Formula; Space group; Method; RI (long-wavelength limit); ion-clamped dielectric constant; Refractive index n (λ = 589 nm); Long-wavelength birefringence; Double refraction for 589 nm light; Abbe number
Ba₂HfF₈ (barium hafnium fluoride); Cm, #8; r2SCAN shifted to the HSE06 gap; 1.55; 2.39; 1.56; 0.003; 0.004; 95
Pb₂GeF₈; C2/m, #12; r2SCAN shifted to the HSE06 gap+SOC; 1.66; 2.74; 1.68; 0.031; 0.034; 38